dolerophanite (copper(II) oxysulfate); PBE+D3 (remark: in its own antiferromagnetic order); total magnetic moment 0.00 μB/formula unit
Cu2ZnS3 (P6_3/mmc); r2SCAN meta-GGA; total spin moment 0.00 μB/formula unit
rhombohedral Sb2Te3 (R-3m); r2SCAN+rVV10; total spin moment 0.00 μB per formula unit
NiFe2Co (P-6m2); DFT (PBE) (remark: another spin order may be lower); magnetic moment 7.17 μB per formula unit
Cu3TaTe2S2 (Cmm2); HSE06 hybrid DFT; net magnetic moment 0.00 μB/formula unit
tin tetrahydride (SnH4) (C2/c); rev-vdW-DF2; net magnetic moment 0.00 μB/formula unit
MnCu2P2 (P-4m2); r2SCAN meta-GGA; total magnetic moment 3.42 μB/formula unit
Rb2NpO3 (Cmc2_1); r2SCAN meta-GGA; total magnetization 3.0 μB per formula unit
YGaTeO6 (P-31c); r2SCAN meta-GGA; magnetic moment per formula unit 0.00 μB
TaMo3S5Se3 (P3m1); HSE06 hybrid DFT (remark: doubtful); magnetic moment 0.04 μB/formula unit
MgInAlS4 (R3m); r2SCAN meta-GGA; magnetic moment per formula unit 0.00 μB
Cu2NiSiO5 (C2/m); r2SCAN+U; magnetic moment 0.00 μB/formula unit